First-principles data

Q: What does WC give for CsCoBr3 in Pm-3m (remark: not the ground state)?
A: The total magnetic moment per formula unit is 2.76 μB.

Task: estimate the r²SCAN+U result for RbBiCoF6 in P3.
Answer: magnetic moment 3.00 μB/formula unit

Task: estimate the r2SCAN result for MoBeB in Pnma, orthorhombic.
Answer: total spin moment 0.00 μB/formula unit

Task: estimate the HSE06+D3 result for NaCl-type magnesium selenide.
Answer: total magnetic moment 0.00 μB per formula unit

Q: What does rSCAN give for TiFe2Cr in P4/mmm, tetragonal (remark: doubtful; another spin order may be lower)?
A: The net magnetic moment is 2.60 μB per formula unit.

Q: What does rev-vdW-DF2 give for AuTe2Cl in Cmcm, orthorhombic?
A: The net moment per formula unit is 0.00 μB.

Q: What does r²SCAN+U give for calcium pyrovanadate in Pnma, orthorhombic?
A: The total magnetic moment is 0.00 μB/formula unit.

Q: What does HSE06 give for RbScO2 in I-42d?
A: The total magnetic moment per formula unit is 0.00 μB.

Q: What does LDA give for Ca2RuO4 in Cmce?
A: The magnetic moment is 0.88 μB/formula unit.

Q: What does r2SCAN give for Th2SbTe in Fm-3m, cubic?
A: The total magnetic moment is 0.00 μB per formula unit.

Q: What does r2SCAN give for Bi4Nb10TcTeO36 in P1, triclinic (remark: the magnetic order is undecided)?
A: The net moment m per formula unit is 3.00 μ_B.

Task: estimate the PBE0 result for beryllium chloride in P2_13, cubic.
Answer: net magnetic moment 0.00 μB per formula unit

Task: estimate the r2SCAN result for Ca2NiCoN2 in Pmmm.
Answer: total spin moment per formula unit 0.00 μB

Task: estimate the r²SCAN+rVV10 result for TlHgBr3 in Cmcm, orthorhombic.
Answer: net moment 0.00 μB/formula unit

Task: estimate the LDA result for VPb2Br6 in C2/m, monoclinic (remark: another spin order may be lower).
Answer: net magnetic moment 3.00 μB per formula unit

Q: What does r²SCAN+rVV10 give for YCoGaTe5 in P4/nmm, tetragonal (remark: the magnetic order is undecided)?
A: The magnetic moment per formula unit is 0.00 μB.